Simulation summary

| crystal | symmetry | case | functional | remark | result | measured |
|---|---|---|---|---|---|---|
| Mg2InN | Pmmn | - | HSE06 | - | net spin moment 0.00 Bohr magnetons per atom | - |
| Sr3CaSe4 | Cmmm | - | r²SCAN+rVV10 | - | Pugh's ratio B/G 1.51; longitudinal wave speed c_L 4.55 km s⁻¹; shear wave velocity 2.70 km s⁻¹; mean sound velocity v_m 2.99 km s⁻¹; Debye temperature (Θ_D) 289 K; glass limit of κ_lat 0.58 W m⁻¹ K⁻¹ | - |
| rock-salt lanthanum monotelluride | Fm-3m, no. 225 | - | r²SCAN | - | electron-phonon coupling strength 0.48; percentage of the electron-phonon coupling constant λ from the three lowest branches 82 %; superconducting critical temperature T_c 0.52 K; anisotropic T_c 0.59 K; McMillan T_c 0.60 K; Tc (Allen-Dynes) 0.62 K | superconducting temperature = 1.48 K (NaCl type) |
| ordered ZnSiAs0.5P1.5 | C2, no. 5 | - | Boltzmann equation in r²SCAN | - | r2SCAN BTE coherent share of κ_lat at 300 K 0.35 %; anisotropy factor κ_lat(max)/κ_lat(min) at T = 300 K from the BTE with the r2SCAN meta-GGA 1.22; minimum principal component of κ_ph(300 K) from the BTE at the r²SCAN level 20.58 W m⁻¹ K⁻¹; mean phonon Γ/ω at 300 K (r2SCAN BTE) 0.71 %; average κ_L at 300 K (BTE, r2SCAN) 23.13 W m⁻¹ K⁻¹; direction-averaged κ_L (r2SCAN, 300 K, 20 nm grains) 3 W m⁻¹ K⁻¹ | - |
| ScHfGe4 | Amm2 | - | r²SCAN | - | Im ε_inter at ħω = 0.5 eV 58; Im ε_inter at ħω = 0.75 eV 31; Im ε_inter at ħω = 1 eV 36; Im ε_inter at ħω = 1.25 eV 38; Im ε_inter at ħω = 1.5 eV 33; Im ε_inter at ħω = 2 eV 22 | - |
| Cr3Ge | Fm-3m, no. 225 | +0.5% biaxial strain parallel to (111) | PET-OMat-S (machine-learned potential) | - | E_strained − E_unstrained 0.524 meV per atom; mean in-plane normal stress in the tension-positive convention 1.346 GPa | - |
| Au2InSb | Pm | - | r²SCAN | - | V/N 22.1 Å3/atom | - |
| platinum | I4/mmm, no. 139 | - | HSE06 | doubtful: it includes the strain energy of another functional's geometry | structural energy difference ΔE relative to the fcc phase -20.64 meV per atom | - |
| ScCu2YTe4 | P2/m, no. 10 | - | r²SCAN with spin–orbit coupling | The undoped crystal's own electrons and holes change the coefficient by 10 μV/K or more up to 10¹⁸ per cm³ at 300 K, up to 10¹⁹ at 600 K and up to 10²⁰ at 900 K, and the second set's often at heavier doping and lower temperature too. Those values hang on the gap, and on giving electrons and holes the same relaxation time. r2SCAN usually makes a gap too narrow. HSE06 gives these bands a gap of 0.49 eV | undoped electrical conductivity over relaxation time along the best-conducting direction at 300 K 0.12 ×10¹⁸ per Ω m s; undoped electrical conductivity over relaxation time along the best-conducting direction at 600 K 1.1 ×10¹⁸ per Ω m s; undoped electrical conductivity over relaxation time along the best-conducting direction at 900 K 2.8 ×10¹⁸ per Ω m s; σ_2/τ (undoped, 300 K) 0.049 ×10¹⁸ per Ω m s; σ_2/τ (undoped, 600 K) 0.52 ×10¹⁸ per Ω m s; σ_2/τ (undoped, 900 K) 1.6 ×10¹⁸ per Ω m s | - |
| V3Ta2Si | P6_3/mmc, no. 194 | - | r²SCAN | - | Fermi-level density of states 0.90 per eV per atom | - |
| Y4Pt3Au | Pmm2 | - | r²SCAN | - | Y 4d orbital occupancy per atom 2.0; barycentre of the filled part of the Y 4d band referenced to the Fermi energy -2.60 eV; Pt 5d orbital occupancy per atom 9.0; barycentre of the filled part of the Pt 5d band referenced to the Fermi energy -3.35 eV; Au 5d orbital occupancy per atom 9.6; barycentre of the filled part of the Au 5d band referenced to the Fermi energy -5.37 eV | - |
| Pb3Na2S4 | C2/m, no. 12 | - | r²SCAN with spin–orbit coupling | - | energy separation of the spin-split valence bands 0.00 meV; linear-in-k valence-band spin-splitting parameter 0.00 eV Å; SOC-induced conduction-band spin splitting 0.00 meV; CB spin-splitting coefficient α 0.00 eV Å | - |
| ZnAg2Y3 | P4/mmm, no. 123 | - | r²SCAN | metallic, and in good metals electrons carry most of the heat | Pugh's ratio B/G 2.13; longitudinal wave speed c_L 4.18 km s⁻¹; shear wave velocity 2.24 km s⁻¹; mean sound velocity v_m 2.51 km s⁻¹; Debye temperature (Θ_D) 261 K; glass limit of κ_lat 0.59 W m⁻¹ K⁻¹ | - |
| a-TiO2 | - | point defect Ce(Ti), mean of the sampled sites, Fermi energy at the valence band edge, μ_Ce from fcc Ce, μ_Ti from ω-Ti | r²SCAN | the same calculation in HSE06 failed its lab check; a learned potential made the glass | formation energy in charge state +1 -0.48 eV; formation energy in charge state 0 -0.12 eV; formation energy in charge state -1 2.39 eV | - |
| TiScN2 | R-3m, no. 166 | (0001) facet, outermost layer half a plane of Sc, subsurface N | r²SCAN | - | direction-averaged surface stress (tensile positive) 1.6 N/m | - |
| SnAsSe3 | - | freestanding sheet | r²SCAN+D3(BJ) | - | D(E) averaged from about 0.2 eV below to about 0.2 eV above E_F 0.486 states/eV per atom | - |